First-principles data

Formula & Space group & System & Functional & Result \\
\hline
CsBa(CO$_3$)$_2$ & C2/c, no. 15 & - & HSE06 & calculated gap of one spin 7.11 eV \\
Lu$_3$NbO$_7$ & P$\bar{1}$, no. 2 & - & r2SCAN & static dielectric constant 49.6 \\
Ba2Ca(BO3)2 & C2/m & - & AFQMC on cohesion (with the RPA's size correction) & cohesive energy by AFQMC 6.26 eV per atom; share of the cohesive energy that comes from correlation 29 % \\
MoPd$_{12}$In$_3$ & P4/mmm, no. 123 & - & r2SCAN & site moments (Mo) 0.60 μB \\
La$_3$Pd$_3$Ga$_8$ & Immm, no. 71 & - & r2SCAN & mean Bader basin volume (La) 21.6 Å³; mean Bader basin volume (Pd) 20.2 Å³; mean Bader basin volume (Ga) 18.6 Å³ \\
CdSnSbAs & I212121 & - & r²SCAN+rVV10 & bulk over shear modulus 2.29; longitudinal sound speed 3.72 km/s; transverse sound speed 1.96 km/s; mean sound speed 2.19 km/s; Debye temperature 207 K; minimum lattice thermal conductivity 0.43 W/(m K) \\
ScCr$_4$Al$_8$ & I4/mmm, no. 139 & - & r²SCAN+SOC & magnetic anisotropy constant -0.40 MJ/m³; magnetic anisotropy energy -0.13 meV per magnetic atom \\
Sr$_2$Hf$_3$S$_8$ & C2/m, no. 12 & at 600 K & r²SCAN+rVV10 & cubic forces at classical thermal displacements percent of harmonic 26; four phonon percent of heat carrying phonons scattering 11; tunnelling percent of conductivity 13 \\